DFT results

Crystal & Space group & System & Functional & Remark & Result \\
\hline
Al4SiC4 & Pnma & temperature: 300, grain: 50 & Boltzmann equation in r²SCAN & - & r2SCAN BTE lattice thermal conductivity at 300 K, averaged over x, y and z 19.07 W/m·K; average phonon linewidth-to-frequency ratio at 300 K from the Boltzmann transport equation with r2SCAN 1.71 %; off-diagonal share of the lattice thermal conductivity at 300 K from r2SCAN Boltzmann transport 3.81 %; isotropically averaged lattice contribution to the thermal conductivity for a crystallite size of 50 nm at 300 K (DFT, r2SCAN) 8.8 W/m·K \\
Cu2GeO3 & Cmc21 & temperature: 300 & Boltzmann equation in r²SCAN & relaxed again to an a axis 19% shorter than its try's & r2SCAN BTE lattice thermal conductivity at 300 K, averaged over x, y and z 2.69 W/m·K; r2SCAN phonon thermal conductivity κph in the direction of poorest heat conduction at 300 K 1.19 W/m·K; κph anisotropy (most conductive over least conductive direction) at T = 300 K in r2SCAN 3.5; mean phonon Γ/ω (r2SCAN, 300 K) 3.1 %; off-diagonal share of the lattice thermal conductivity at 300 K from r2SCAN Boltzmann transport 11.16 % \\